Simulation summary

compound; space group; theory; result
Y5PtS4 (yttrium platinum sulfide); I4/mmm, No. 139; r²SCAN; "Drude plasma energy ħΩ_p 4.16 eV; Fermi velocity vF (rms) 5.38 ×10⁵ m/s; interconnect figure of merit ρλ 17.1 ×10⁻¹⁶ Ω m²; lowest plasma frequency ωp 3.29 eV; maximum plasma frequency 4.53 eV; ρ0λ along the best axis 15.1 ×10⁻¹⁶ Ω m²"
Cu2Ag2AuZn2 intermetallic; C2/m, No. 12; r²SCAN; "Drude plasma energy ħΩ_p 8.01 eV; Fermi velocity vF (rms) 12.3 ×10⁵ m/s; interconnect figure of merit ρλ 9.73 ×10⁻¹⁶ Ω m²; lowest plasma frequency ωp 7.29 eV; maximum plasma frequency 8.82 eV; ρ0λ along the best axis 8.16 ×10⁻¹⁶ Ω m²"
NiPdCu6 intermetallic; P4/mmm, No. 123; r²SCAN; "Drude plasma energy ħΩ_p 6.38 eV; Fermi velocity vF (rms) 6.66 ×10⁵ m/s; interconnect figure of merit ρλ 8.55 ×10⁻¹⁶ Ω m²; lowest plasma frequency ωp 6.37 eV; maximum plasma frequency 6.38 eV; ρ0λ along the best axis 8.32 ×10⁻¹⁶ Ω m²"
Mg3Ag6Ga2; C2/m; r²SCAN; "Drude plasma energy ħΩ_p 5.57 eV; Fermi velocity vF (rms) 9.34 ×10⁵ m/s; interconnect figure of merit ρλ 15.6 ×10⁻¹⁶ Ω m²; lowest plasma frequency ωp 5.42 eV; maximum plasma frequency 5.81 eV; ρ0λ along the best axis 14.5 ×10⁻¹⁶ Ω m²"
Zr4Ni3Rh intermetallic; Pmm2, No. 25; r²SCAN; "Drude plasma energy ħΩ_p 3.36 eV; Fermi velocity vF (rms) 3.23 ×10⁵ m/s; interconnect figure of merit ρλ 15.7 ×10⁻¹⁶ Ω m²; lowest plasma frequency ωp 3.04 eV; maximum plasma frequency 3.53 eV; ρ0λ along the best axis 13.8 ×10⁻¹⁶ Ω m²"
VCrPd4 intermetallic; P4/mmm, No. 123; r²SCAN; "Drude plasma energy ħΩ_p 4.00 eV; Fermi velocity vF (rms) 2.85 ×10⁵ m/s; lowest plasma frequency ωp 2.79 eV; maximum plasma frequency 4.48 eV"
Cs2Ce2CrSe6 (cesium cerium chromium selenide); C2/m, No. 12; r2SCAN+rVV10; "Drude plasma energy ħΩ_p 0.13 eV; Fermi velocity vF (rms) 0.13 ×10⁵ m/s; interconnect figure of merit ρλ 364 ×10⁻¹⁶ Ω m²; lowest plasma frequency ωp 0.01 eV; maximum plasma frequency 0.17 eV; ρ0λ along the best axis 229 ×10⁻¹⁶ Ω m²"
Mg5PdAg4 intermetallic; P4/mmm, No. 123; r²SCAN; "Drude plasma energy ħΩ_p 7.83 eV; Fermi velocity vF (rms) 11.8 ×10⁵ m/s; interconnect figure of merit ρλ 9.77 ×10⁻¹⁶ Ω m²; lowest plasma frequency ωp 7.56 eV; maximum plasma frequency 7.96 eV; ρ0λ along the best axis 9.25 ×10⁻¹⁶ Ω m²"
BaAg6Au6 intermetallic; Immm, No. 71; r²SCAN; "Drude plasma energy ħΩ_p 5.12 eV; Fermi velocity vF (rms) 8.79 ×10⁵ m/s; interconnect figure of merit ρλ 17.3 ×10⁻¹⁶ Ω m²; lowest plasma frequency ωp 4.86 eV; maximum plasma frequency 5.50 eV; ρ0λ along the best axis 15.4 ×10⁻¹⁶ Ω m²"
Ca2ScGaO (calcium scandium gallium oxide); P4/mmm, No. 123; r²SCAN; "Drude plasma energy ħΩ_p 0.92 eV; Fermi velocity vF (rms) 2.16 ×10⁵ m/s; interconnect figure of merit ρλ 144 ×10⁻¹⁶ Ω m²; lowest plasma frequency ωp 0.75 eV; maximum plasma frequency 0.99 eV; ρ0λ along the best axis 127 ×10⁻¹⁶ Ω m²"
Ba2Ca2Ga3 intermetallic; C2/m, No. 12; r²SCAN; "Drude plasma energy ħΩ_p 2.90 eV; Fermi velocity vF (rms) 4.03 ×10⁵ m/s; interconnect figure of merit ρλ 26.4 ×10⁻¹⁶ Ω m²; lowest plasma frequency ωp 1.79 eV; maximum plasma frequency 4.04 eV; ρ0λ along the best axis 15.8 ×10⁻¹⁶ Ω m²"
SrZn2Ga2 intermetallic; I4/mmm, No. 139; r²SCAN; "Drude plasma energy ħΩ_p 6.04 eV; Fermi velocity vF (rms) 9.51 ×10⁵ m/s; interconnect figure of merit ρλ 13.1 ×10⁻¹⁶ Ω m²; lowest plasma frequency ωp 5.71 eV; maximum plasma frequency 6.65 eV; ρ0λ along the best axis 11.7 ×10⁻¹⁶ Ω m²"
CoNi6Rh; P4/mmm; r²SCAN; "Drude plasma energy ħΩ_p 5.69 eV; Fermi velocity vF (rms) 3.79 ×10⁵ m/s; interconnect figure of merit ρλ 7.73 ×10⁻¹⁶ Ω m²; lowest plasma frequency ωp 5.67 eV; maximum plasma frequency 5.72 eV; ρ0λ along the best axis 7.62 ×10⁻¹⁶ Ω m²"
Y3Ir3Zn intermetallic; Cmcm, No. 63; r²SCAN; "Drude plasma energy ħΩ_p 2.75 eV; Fermi velocity vF (rms) 3.33 ×10⁵ m/s; interconnect figure of merit ρλ 23.2 ×10⁻¹⁶ Ω m²; lowest plasma frequency ωp 2.33 eV; maximum plasma frequency 3.08 eV; ρ0λ along the best axis 18.0 ×10⁻¹⁶ Ω m²"
Fe2 P1 Si1 Zr1; I4mm, No. 107; r²SCAN; "Drude plasma energy ħΩ_p 2.97 eV; Fermi velocity vF (rms) 3.02 ×10⁵ m/s; interconnect figure of merit ρλ 19.2 ×10⁻¹⁶ Ω m²; lowest plasma frequency ωp 2.54 eV; maximum plasma frequency 3.16 eV; ρ0λ along the best axis 16.5 ×10⁻¹⁶ Ω m²"
La4ZnSi3 (lanthanum zinc silicide); Pmm2, No. 25; r²SCAN; "Drude plasma energy ħΩ_p 1.99 eV; Fermi velocity vF (rms) 2.85 ×10⁵ m/s; interconnect figure of merit ρλ 40.3 ×10⁻¹⁶ Ω m²; lowest plasma frequency ωp 0.46 eV; maximum plasma frequency 3.13 eV; ρ0λ along the best axis 17.8 ×10⁻¹⁶ Ω m²"
Ni21Sn2B6; Fm-3m; r²SCAN; "Drude plasma energy ħΩ_p 2.92 eV; Fermi velocity vF (rms) 2.48 ×10⁵ m/s; interconnect figure of merit ρλ 15.9 ×10⁻¹⁶ Ω m²; transport spin polarization 7 %"
Ca3Pa2ZrN6 (calcium protactinium zirconium nitride); C2/m, No. 12; r²SCAN; "Drude plasma energy ħΩ_p 2.59 eV; Fermi velocity vF (rms) 2.77 ×10⁵ m/s; interconnect figure of merit ρλ 22.2 ×10⁻¹⁶ Ω m²; lowest plasma frequency ωp 2.06 eV; maximum plasma frequency 3.26 eV; ρ0λ along the best axis 15.5 ×10⁻¹⁶ Ω m²"
Ge1 P1 Sc4 Se2; P2/m, No. 10; r²SCAN; "Drude plasma energy ħΩ_p 3.70 eV; Fermi velocity vF (rms) 6.43 ×10⁵ m/s; interconnect figure of merit ρλ 23.3 ×10⁻¹⁶ Ω m²; lowest plasma frequency ωp 3.47 eV; maximum plasma frequency 3.85 eV; ρ0λ along the best axis 21.8 ×10⁻¹⁶ Ω m²"
MgPd5Al6; Cmmm; r²SCAN; "Drude plasma energy ħΩ_p 6.22 eV; Fermi velocity vF (rms) 9.43 ×10⁵ m/s; interconnect figure of merit ρλ 12.5 ×10⁻¹⁶ Ω m²; lowest plasma frequency ωp 5.84 eV; maximum plasma frequency 6.85 eV; ρ0λ along the best axis 10.6 ×10⁻¹⁶ Ω m²"
D03 Fe3Ga; Fm-3m, No. 225; r²SCAN; "Drude plasma energy ħΩ_p 6.46 eV; Fermi velocity vF (rms) 3.80 ×10⁵ m/s; interconnect figure of merit ρλ 7.46 ×10⁻¹⁶ Ω m²; transport spin polarization 80 %"
ScMgZrAl intermetallic; F-43m, No. 216; r²SCAN; "Drude plasma energy ħΩ_p 2.68 eV; Fermi velocity vF (rms) 2.98 ×10⁵ m/s; interconnect figure of merit ρλ 22.7 ×10⁻¹⁶ Ω m²"
NaZr2F8 (sodium zirconium fluoride); C2/m, No. 12; r²SCAN; "Drude plasma energy ħΩ_p 1.10 eV; Fermi velocity vF (rms) 1.31 ×10⁵ m/s; interconnect figure of merit ρλ 56.9 ×10⁻¹⁶ Ω m²; lowest plasma frequency ωp 0.25 eV; maximum plasma frequency 1.58 eV; ρ0λ along the best axis 28.9 ×10⁻¹⁶ Ω m²"
LaHf4Se8 (lanthanum hafnium selenide); R-3m, No. 166; r2SCAN+rVV10; "Drude plasma energy ħΩ_p 3.36 eV; Fermi velocity vF (rms) 6.21 ×10⁵ m/s; interconnect figure of merit ρλ 28.1 ×10⁻¹⁶ Ω m²; lowest plasma frequency ωp 1.41 eV; maximum plasma frequency 3.99 eV; ρ0λ along the best axis 20.0 ×10⁻¹⁶ Ω m²"